Formula  Space group  Case  Theory  Result
K3Th2NpN6  C2/m  237Np Mössbauer spectrum  r²SCAN  isomer shift against NpAl2 (Np) -62 mm/s; quadrupole coupling (Np) 130.94 mm/s; field gradient Vzz (Np) 66.9 ×10²¹ V/m²; field gradient's asymmetry (Np) 0.01
GaNpO₆H₂  No. 2  237Np Mössbauer spectrum  r²SCAN  isomer shift against NpAl2 (Np) -78 mm/s; quadrupole coupling (Np) -113.12 mm/s; field gradient Vzz (Np) -57.8 ×10²¹ V/m²; field gradient's asymmetry (Np) 0.41
NpIn₃Cl₆  No. 14  237Np Mössbauer spectrum  r²SCAN  isomer shift against NpAl2 (Np) 30 mm/s